{"compound": "orthorhombic Ba2GaInSe5", "space_group": "Cmc21", "method": "r2SCAN+rVV10", "mean phonon frequency (Ba) [cm-1]": 88, "mean phonon frequency (In) [cm-1]": 107, "mean phonon frequency (Ga) [cm-1]": 168, "mean phonon frequency (Se) [cm-1]": 129}
{"compound": "CuInSeS", "space_group": "Pm", "system": "2 + 2 superlattice", "method": "PET-MAD-S 1.6 (machine-learned potential)", "formation energy [eV/atom]": -0.6}